Computed values

[r2SCAN+U] MnUO₄ (Cmmm): mean electron mass = 9.80 electron masses
[r2SCAN+U] Sr₃FeO₄F (I4/mcm): mean electron mass = 25.00 electron masses
[AM05] wurtzite ZnTe (P63mc), +2% uniaxial strain along [11-20], other dimensions held: mean electron mass = 0.08 electron masses [measured: unstrained ZnTe (F-43m): electron mass 0.124 m_e (conduction band edge)]
[r2SCAN+rVV10] C13H12N4O (P-1): mean electron mass = 3.50 electron masses
[r2SCAN] Tl₂PaTaO₆ (Fm-3m): mean electron mass = 8.60 electron masses
[r2SCAN+rVV10] C₁₆H₁₅NO₃S (P-1): mean electron mass = 19.00 electron masses
[vdW-DF-cx] LiAuAl₂S₄ (I-4): mean electron mass = 0.24 electron masses
[r2SCAN+rVV10] RbAuI₂Br₂ (P2₁/c): mean electron mass = 2.60 electron masses
[LDA] SrZn₂P₂ (P-3m1), at 12 GPa (remark: doubtful): mean electron mass = 0.33 electron masses
[r2SCAN+rVV10] C₁₀H₁₇NO₃ (P2₁): mean electron mass = 1.10 electron masses
[r2SCAN] Ag₂Hf(BO₃)₂ (C2/m): mean electron mass = 0.44 electron masses
[r2SCAN] Ca3Al2S5Se (R3): mean electron mass = 0.42 electron masses